1. monoclinic Ni6FeHf2 in C2/m, monoclinic: DFT (PBEsol) (remark: another spin order may be lower) total spin moment per formula unit 2.73 μB
2. DyPo in R-3m: DFT (PBEsol) magnetic moment per formula unit 0.00 μB
3. cubic HfRbFrF6 in F-43m, cubic: DFT (r2SCAN) M_tot 0.00 μB per formula unit
4. Zr3V2CN4 in P3m1: DFT (PBEsol) (remark: another spin order may be lower) magnetic moment 0.63 μB per formula unit
5. K2CuInP2 in Ibam: r²SCAN+rVV10 magnetic moment per formula unit 0.00 μB
6. orthorhombic Al4PtOs3 in Pmmm, orthorhombic: DFT (r2SCAN) magnetic moment 0.00 μB per formula unit
7. GaVSiO5 in Pnma: DFT (r2SCAN) M_tot 0.00 μB per formula unit
8. orthorhombic Ga2NiCa in Cmcm, orthorhombic: DFT (r2SCAN) M_tot 0.00 μB per formula unit
9. orthorhombic YbRbI3 in Pnma, orthorhombic: r²SCAN+rVV10 total magnetic moment per formula unit 0.00 μB
10. tetragonal HgPd5RuNiSc8 in P4/nmm, tetragonal: DFT (r2SCAN) net moment 0.79 μB/formula unit
11. AuInS2 in I-42d: r²SCAN+rVV10 magnetic moment per formula unit 0.00 μB
12. monoclinic ThCaSi2 in C2/c, monoclinic: DFT (r2SCAN) total magnetic moment 0.00 μB/formula unit
13. LaYSc2O6 in Pmc21: DFT (r2SCAN) magnetic moment per formula unit 0.00 μB
14. trigonal RuLiRbF6 in P312, trigonal: r²SCAN+rVV10 total spin moment 2.00 μB/formula unit
15. tetragonal RuRb3Cl7 in P4/mbm, tetragonal: r²SCAN+rVV10 total magnetic moment per formula unit 0.00 μB
16. orthorhombic WPtCl6 in Pmmm, orthorhombic: r²SCAN+rVV10 total spin moment 0.00 μB/formula unit
17. monoclinic calcium selenate in C2/c, monoclinic: DFT (r2SCAN) magnetic moment 0.00 μB per formula unit
18. hexagonal dipotassium monoxide in P63/mmc, hexagonal: HSE06+D3 total magnetic moment 0.00 μB/formula unit
19. tetragonal Ru2AcSi2 in I4/mmm, tetragonal: DFT (r2SCAN) total magnetic moment per formula unit 0.00 μB
20. orthorhombic AlGa2Y2 in Immm, orthorhombic: DFT (r2SCAN) net moment per formula unit 0.55 μB
21. Sr2RuSnO6 in P4/mmm: vdW-DF-cx magnetic moment 0.00 μB/formula unit
22. GdAu2Si2 in I4/mmm: BEEF-vdW (remark: other calculations of this phase find no net moment) net moment 6.90 μB/formula unit
23. alpha-manganous sulfide: r²SCAN+rVV10 (remark: in its own antiferromagnetic order) net magnetic moment 0.00 μB/formula unit
24. monoclinic V2TiNbO8 in Pm, monoclinic: RPBE (remark: another spin order may be lower) total spin moment per formula unit 3.0 μB